MnAlO3 (space group P-1) was studied in r2SCAN+U (on a learned potential's structures, which DFT didn't relax again where its forces were small, with any size correction from that potential's own relaxations), where its Em (H_i, lowest-barrier path) equals 0.8 eV.